Calculated properties

CdPb3Sn3Te7 (P1), neutral antisite tellurium on the lead sublattice (site 2 of 3), 28-atom cell, from the pure elements; r2SCAN-L (remark: doubtful: it includes the strain energy of another functional's geometry); defect formation energy: 1.5 eV